hexagonal SnClF (space group P6_3/mmc)
functional: LDA
unit cell volume: 178.5 Å³
number of formula units Z: 2
volume per atom: 29.74 Å³

C7H6Cl4N2O2 (space group Cc)
functional: LDA
volume of the unit cell (84 atoms): 1008 Å³
volume per atom: 11.99 Å³

trigonal MgCd5Se2Te4 (space group P3m1)
functional: PET-OMat-S (machine-learned potential)
volume of the conventional unit cell (Z = 1): 406.0 Å³
volume per atom: 33.83 Å³

cubic AuSnSb (space group P2_13)
functional: r2SCAN
conventional cell volume: 299.0 Å³
number of formula units Z: 4

orthorhombic Mg5CdTe2SSe3 (space group Pmm2)
functional: PBEsol
volume of the conventional unit cell: 263.7 Å³
number of atoms in the cell: 12

monoclinic Re(NH3)2O(OH)2·2H2O (space group P2_1/c)
functional: r2SCAN+rVV10
unit cell volume (Z = 2): 289.6 Å³
volume per atom: 7.240 Å³

rhombohedral Sb2SeTe2 (space group R3m)
functional: PBE+D3(BJ)
cell volume (hexagonal axes): 443.0 Å³
number of formula units Z: 3

Bi2B2O3Te3 (space group R32)
functional: r2SCAN+rVV10
unit cell volume (hexagonal axes): 698.4 Å³
number of formula units Z: 3